Computed values

* MnCo2Pt8 (C2/m): r²SCAN E_hull 41 meV per atom, energy of cohesion 5.52 eV per atom, density of states at the Fermi energy 0.70 per eV per atom, unenhanced Sommerfeld coefficient γ 18.3 mJ/(mol K²), ρ_calc 17.91 g/cm3, formation energy E_f calculated with spin–orbit coupling (SOC) -0.216 eV per atom
* RbRh2BiSb (I4mm): r2SCAN+rVV10 E_hull 9 meV per atom, energy of cohesion 3.98 eV per atom, density of states at the Fermi energy 0.34 per eV per atom, unenhanced Sommerfeld coefficient γ 4.00 mJ/(mol K²), ρ_calc 7.83 g/cm3, formation energy E_f calculated with spin–orbit coupling (SOC) -0.397 eV per atom
* La3RuBr3 (I4_132): r2SCAN+rVV10 E_hull 11 meV per atom, energy of cohesion 4.92 eV per atom, density of states at the Fermi energy 0.60 per eV per atom, unenhanced Sommerfeld coefficient γ 9.87 mJ/(mol K²), ρ_calc 5.74 g/cm3
* MnCoNi14 (Amm2): r²SCAN E_hull 38 meV per atom, energy of cohesion 4.58 eV per atom, density of states at the Fermi energy 1.03 per eV per atom, unenhanced Sommerfeld coefficient γ 38.7 mJ/(mol K²), ρ_calc 9.07 g/cm3
* CrHf3S8 (R-3m): r2SCAN+rVV10 E_hull 92 meV per atom, energy of cohesion 5.52 eV per atom, density of states at the Fermi energy 0.50 per eV per atom, unenhanced Sommerfeld coefficient γ 14.3 mJ/(mol K²), ρ_calc 5.41 g/cm3, formation energy E_f calculated with spin–orbit coupling (SOC) -1.489 eV per atom
* Au2ZnGa2 (P-3m1): r²SCAN E_hull 61 meV per atom, energy of cohesion 2.97 eV per atom, density of states at the Fermi energy 0.24 per eV per atom, unenhanced Sommerfeld coefficient γ 2.85 mJ/(mol K²), ρ_calc 11.15 g/cm3, formation energy E_f calculated with spin–orbit coupling (SOC) -0.184 eV per atom
* Ca2Cu5Au5 (Pmmm): r²SCAN E_hull 28 meV per atom, energy of cohesion 3.76 eV per atom, density of states at the Fermi energy 0.34 per eV per atom, unenhanced Sommerfeld coefficient γ 9.7 mJ/(mol K²), ρ_calc 10.9 g/cm3, formation energy E_f calculated with spin–orbit coupling (SOC) -0.382 eV per atom
* MoFeIr6 (P4/mmm): r²SCAN E_hull 0.0 meV per atom, energy of cohesion 6.87 eV per atom, density of states at the Fermi energy 0.58 per eV per atom, unenhanced Sommerfeld coefficient γ 11.04 mJ/(mol K²), ρ_calc 19.15 g/cm3, formation energy E_f calculated with spin–orbit coupling (SOC) -0.237 eV per atom
* Hf2Ti3Ge4 (P2_1/c): r²SCAN E_hull 0.0 meV per atom, energy of cohesion 5.52 eV per atom, density of states at the Fermi energy 0.60 per eV per atom, unenhanced Sommerfeld coefficient γ 12.69 mJ/(mol K²), ρ_calc 8.70 g/cm3, formation energy E_f calculated with spin–orbit coupling (SOC) -0.815 eV per atom
* BaRhSn (P2_13): r²SCAN E_hull 31 meV per atom, energy of cohesion 4.22 eV per atom, density of states at the Fermi energy 0.80 per eV per atom, unenhanced Sommerfeld coefficient γ 5.61 mJ/(mol K²), ρ_calc 6.63 g/cm3, formation energy E_f calculated with spin–orbit coupling (SOC) -0.643 eV per atom
* Ba2NiSi3 (P-62m): r²SCAN E_hull 2 meV per atom, energy of cohesion 4.34 eV per atom, density of states at the Fermi energy 0.43 per eV per atom, unenhanced Sommerfeld coefficient γ 6.06 mJ/(mol K²), ρ_calc 4.73 g/cm3
* Zr2CrCoIr2Al2 (P-4m2): r²SCAN E_hull 45 meV per atom, energy of cohesion 5.87 eV per atom, density of states at the Fermi energy 0.28 per eV per atom, unenhanced Sommerfeld coefficient γ 5.20 mJ/(mol K²), ρ_calc 9.78 g/cm3, formation energy E_f calculated with spin–orbit coupling (SOC) -0.740 eV per atom
* NaCu4Sb2 (R-3m): r²SCAN E_hull 10 meV per atom, energy of cohesion 3.23 eV per atom, density of states at the Fermi energy 0.24 per eV per atom, unenhanced Sommerfeld coefficient γ 3.92 mJ/(mol K²), ρ_calc 6.55 g/cm3, formation energy E_f calculated with spin–orbit coupling (SOC) -0.123 eV per atom
* Sc6Au5Zn (Cmmm): r²SCAN E_hull 0.0 meV per atom, energy of cohesion 4.35 eV per atom, density of states at the Fermi energy 0.58 per eV per atom, unenhanced Sommerfeld coefficient γ 16.6 mJ/(mol K²), ρ_calc 9.48 g/cm3, formation energy E_f calculated with spin–orbit coupling (SOC) -0.823 eV per atom
* TaCrIr2 (P4/mmm): r²SCAN E_hull 6 meV per atom, energy of cohesion 6.96 eV per atom, density of states at the Fermi energy 0.32 per eV per atom, unenhanced Sommerfeld coefficient γ 3.04 mJ/(mol K²), ρ_calc 17.27 g/cm3, formation energy E_f calculated with spin–orbit coupling (SOC) -0.539 eV per atom
* Mn3Ru3ZnP4 (P-6m2): r²SCAN E_hull 67 meV per atom, energy of cohesion 4.51 eV per atom, density of states at the Fermi energy 0.54 per eV per atom, unenhanced Sommerfeld coefficient γ 14.0 mJ/(mol K²), ρ_calc 7.45 g/cm3
* MgZr2Co2 (P4/mbm): r²SCAN E_hull 112 meV per atom, energy of cohesion 4.65 eV per atom, density of states at the Fermi energy 1.00 per eV per atom, unenhanced Sommerfeld coefficient γ 11.85 mJ/(mol K²), ρ_calc 6.28 g/cm3
* CoNiPd2 (P4/mmm): r²SCAN E_hull 74 meV per atom, energy of cohesion 4.35 eV per atom, density of states at the Fermi energy 1.20 per eV per atom, unenhanced Sommerfeld coefficient γ 11.28 mJ/(mol K²), ρ_calc 10.57 g/cm3
* HfZr4N (C2/c): r²SCAN E_hull 34 meV per atom, energy of cohesion 6.32 eV per atom, density of states at the Fermi energy 0.62 per eV per atom, unenhanced Sommerfeld coefficient γ 8.76 mJ/(mol K²), ρ_calc 7.74 g/cm3, formation energy E_f calculated with spin–orbit coupling (SOC) -0.672 eV per atom
* AgAu5Al2 (Immm): r²SCAN E_hull 96 meV per atom, energy of cohesion 3.56 eV per atom, density of states at the Fermi energy 0.29 per eV per atom, unenhanced Sommerfeld coefficient γ 5.52 mJ/(mol K²), ρ_calc 13.85 g/cm3, formation energy E_f calculated with spin–orbit coupling (SOC) -0.178 eV per atom
* La2MgAl (Imm2): r²SCAN E_hull 66 meV per atom, energy of cohesion 3.52 eV per atom, density of states at the Fermi energy 0.92 per eV per atom, unenhanced Sommerfeld coefficient γ 8.68 mJ/(mol K²), ρ_calc 4.76 g/cm3
* Ba4MgAg3 (Pmm2): r²SCAN E_hull 28 meV per atom, energy of cohesion 2.50 eV per atom, density of states at the Fermi energy 0.75 per eV per atom, unenhanced Sommerfeld coefficient γ 14.16 mJ/(mol K²), ρ_calc 4.84 g/cm3
* RhPt3Ge4 (Pm): r²SCAN E_hull 0.0 meV per atom, energy of cohesion 5.28 eV per atom, density of states at the Fermi energy 0.27 per eV per atom, unenhanced Sommerfeld coefficient γ 5.12 mJ/(mol K²), ρ_calc 12.69 g/cm3, formation energy E_f calculated with spin–orbit coupling (SOC) -0.502 eV per atom
* Gd3PdAl3Ge2 (P-62m): r²SCAN E_hull 0.0 meV per atom, energy of cohesion 4.69 eV per atom, density of states at the Fermi energy 0.37 per eV per atom, unenhanced Sommerfeld coefficient γ 7.74 mJ/(mol K²), ρ_calc 7.32 g/cm3
* PdPtZn6 (P4/mmm): r²SCAN E_hull 32 meV per atom, energy of cohesion 2.70 eV per atom, density of states at the Fermi energy 0.27 per eV per atom, unenhanced Sommerfeld coefficient γ 5.04 mJ/(mol K²), ρ_calc 10.34 g/cm3, formation energy E_f calculated with spin–orbit coupling (SOC) -0.366 eV per atom
* Zr2Ti4Cu3N3 (C2/c): r²SCAN E_hull 46 meV per atom, energy of cohesion 5.76 eV per atom, density of states at the Fermi energy 0.62 per eV per atom, unenhanced Sommerfeld coefficient γ 17.5 mJ/(mol K²), ρ_calc 6.48 g/cm3
* La2Pd5Ga5 (Pmmm): r²SCAN E_hull 36 meV per atom, energy of cohesion 4.35 eV per atom, density of states at the Fermi energy 0.52 per eV per atom, unenhanced Sommerfeld coefficient γ 14.8 mJ/(mol K²), ρ_calc 8.72 g/cm3
* La8GaSn2 (C2/m): r²SCAN E_hull 60 meV per atom, energy of cohesion 4.21 eV per atom, density of states at the Fermi energy 1.01 per eV per atom, unenhanced Sommerfeld coefficient γ 26.2 mJ/(mol K²), ρ_calc 6.55 g/cm3, formation energy E_f calculated with spin–orbit coupling (SOC) -0.499 eV per atom
* CaAu6Zn (P4/mmm): r²SCAN E_hull 63 meV per atom, energy of cohesion 3.35 eV per atom, density of states at the Fermi energy 0.33 per eV per atom, unenhanced Sommerfeld coefficient γ 6.32 mJ/(mol K²), ρ_calc 13.3 g/cm3, formation energy E_f calculated with spin–orbit coupling (SOC) -0.345 eV per atom
* Na2FeIrO6 (Cm): r2SCAN+U E_hull 43 meV per atom, density of states at the Fermi energy 0.39 per eV per atom, unenhanced Sommerfeld coefficient γ 9.2 mJ/(mol K²), ρ_calc 5.92 g/cm3, formation energy E_f calculated with spin–orbit coupling (SOC) -1.346 eV per atom
* K2Pd3Tl (R-3m): r²SCAN E_hull 0.0 meV per atom, energy of cohesion 2.87 eV per atom, density of states at the Fermi energy 0.27 per eV per atom, unenhanced Sommerfeld coefficient γ 3.78 mJ/(mol K²), ρ_calc 7.56 g/cm3, formation energy E_f calculated with spin–orbit coupling (SOC) -0.195 eV per atom
* Mg8RhZn2 (C2/m): r²SCAN E_hull 50 meV per atom, energy of cohesion 2.15 eV per atom, density of states at the Fermi energy 0.36 per eV per atom, unenhanced Sommerfeld coefficient γ 9.2 mJ/(mol K²), ρ_calc 3.38 g/cm3